DFT results

## ordered PbS₀.₈Te₀.₂ (space group R3̄m, rhombohedral), -2% biaxial strain in the (11-20) plane
HSE results
cell volume per atom: 27 Å3/atom

## ScCoBN (space group P4/nmm)
r²SCAN results
mean imaginary part of the interband dielectric function from 800 to 2500 nm: 21

## Ac₃CmZr₄O₁₄ (space group R3̄m, rhombohedral)
r²SCAN results
E_VBM − E_VBM(opposite spin): 0.71 eV
opposite-spin CBM relative to the overall CBM: 0.10 eV

## Ni₄Au₂Si₇ (space group C2/m, monoclinic), (001) face, top layer Si, then Au
r²SCAN results
WF: 4.9 eV

## Pd₅Cu₆Au (space group Cmmm, orthorhombic)
r²SCAN results
Pd 4d projected DOS at the Fermi level (states/eV per Pd atom): 0.17
Cu 3d projected DOS at the Fermi level (states/eV per Cu atom): 0.13
Au 5d projected DOS at the Fermi level (states/eV per Au atom): 0.035

## TiTeSe (space group P2/m, monoclinic)
r2SCAN+rVV10 results
N(E_F) including spin-orbit coupling: 0.32 per eV per atom

## BaRaCaSO6 (space group F-43m)
vdW-DF2 results
E_f: -2.3 eV/atom

## MoCrNi₂ (space group P4/mmm, tetragonal)
r²SCAN results
calculated E_g: 0.0 eV

## Ti₂Pt₂GaSb (space group I4̄2d, tetragonal), (001) face, top layer Ti₂GaSb, then 2 Pt, from the bulk band edges
r²SCAN results
surface electron affinity (EA): 3.5 eV

## Li₁₃I₁₇ (space group C2, monoclinic)
r2SCAN+D4 results
lowest optical phonon frequency ω_opt(Γ): 12 cm^-1
highest zone-centre vibrational frequency including the LO shift: 286 cm^-1
smallest principal static dielectric constant: 15.16

## Cs2PaTe3O12 (space group R-3m)
r²SCAN results
E_f: -1.8 eV/atom

## In₀.₄₃₇₅Ga₀.₅₆₂₅As₀.₈₁₂₅P₀.₁₈₇₅/InP interface, coherently strained to (001)-oriented InP
HSE06+SOC results
conduction band offset (InP relative to In₀.₄₃₇₅Ga₀.₅₆₂₅As₀.₈₁₂₅P₀.₁₈₇₅): 0.205 eV
valence band offset (In₀.₄₃₇₅Ga₀.₅₆₂₅As₀.₈₁₂₅P₀.₁₈₇₅ relative to InP): 0.424 eV
calculated bandgap of In₀.₄₃₇₅Ga₀.₅₆₂₅As₀.₈₁₂₅P₀.₁₈₇₅: 0.755 eV
calculated bandgap of InP: 1.384 eV